Simulation summary

As measured, CaMg2Bi2 (P-3m1) has a density of 5.8 g/cm³ (Al2CaSi2 type, direct density measurement). When the Ca-Mg-Bi compound CaMg2Bi2 (P-3m1, No. 164) is calculated with r²SCAN+rVV10, the distance to the convex hull is 0.0 meV per atom, the crystal binding energy relative to isolated atoms is 2.89 eV per atom, the crystal density is 5.66 g/cm³ and the ΔHf (incl. SOC) is -0.669 eV per atom.
When Rb2LaLuTe4 (P2/m) is calculated with SevenNet-0 (machine-learned potential), the shear modulus (VRH average) is 10.33 GPa, the Hill-averaged Young's modulus is 26.80 GPa, the isotropic Poisson ratio (VRH) is 0.298, the longitudinal wave speed cL in a polycrystal is 2.614 km/s, the polycrystalline shear wave velocity is 1.403 km/s and the Debye temperature ΘD from the average sound velocity is 137.1 K.
When HfZrTi2Cr2Ru2 (P-4m2) is calculated with rVV10, the theoretical band-gap energy is 0.00 eV.
We ran r2SCAN on the (061) surface of Sr2LaCu4O8 (Cmmm) and found that its vacuum work function is 4.96 eV.
When La4Cu3MoO12 (P21/m) is calculated with r2SCAN, the band-gap shift per unit pressure is -1.4 meV/GPa, the theoretical V(dE_g/dV) is 0.17 eV, the theoretical direct-gap volume deformation potential aV is 0.16 eV, the volume scaling exponent of the magnetic moment is 0.18 and the bulk modulus (K) is 115 GPa.
When the Hf-Pt-Al compound Hf2PtAl3 (R-3m, No. 166) is calculated with r2SCAN (remark: metallic, and in good metals electrons carry most of the heat), the bulk/shear modulus ratio is 1.53, the longitudinal wave velocity is 5.27 km/s, the vt is 3.11 km/s, the average acoustic velocity is 3.45 km/s, the θD is 401 K and the minimum phonon thermal conductivity is 0.97 W/m-K.
When Zn6Hg2S6TeSe (Imm2, No. 44) is calculated with HSE06, the theoretical lowest direct band-gap energy E_dir is 1.632 eV and the mh* (harmonic average over directions) is 0.329 m_e.
When Zn3Mn4GeN8 (R3m, No. 160) (double counting: fixed, bands: r2scan, kelvin: 600, wavelength: 5000) is calculated with r²SCAN+DMFT at 600 K with no U on the anions and a fixed double counting, the energy gap of the paramagnetic phase in the DMFT optical-response calculation is 0.0 eV, the reflectivity at 5000 nm (DMFT) is 76 %, the optical absorption coefficient α at λ = 5000 nm (DMFT) is 18.7 per μm, the DMFT optical conductivity integrated up to 0.5 eV, normalized to the band-structure value is 122 %, the flat-surface solar absorptivity calculated by DMFT is 54 % and the T_vis of a 10 nm metal film from DMFT is 45 %.
When amorphous Si56B33Ti11 oxide is calculated with r²SCAN+rVV10 (remark: a learned potential made the glass), the mass per unit volume is 2.269 g/cm³, the Young's modulus is 50.792 GPa, the average cation coordination is 3.704, the bond length averaged over all bonds is 1.578 Å and the formation energy per atom is -2.854 eV per atom.
We ran r2SCAN on Ca3Ir8B6 (calcium iridium boride) (Fmmm, No. 69) and found that its g(EF) is 0.19 per eV per atom.
When CaCuTeF (P4/nmm, No. 129) is calculated with r2SCAN, the phonon cut-off frequency ν_max is 398 1/cm, the maximum ωLO(Γ) is 398 1/cm, the mean phonon frequency is 155 1/cm, the TD derived from the average phonon frequency is 297 K, the widest gap in the phonon density of states is 0 1/cm and the zero-point energy (ZPE) is 28.7 meV per atom.
We ran r2SCAN on Sc6MnIr5 (Cmmm) and found that its crystal density is 10.5 g/cm³.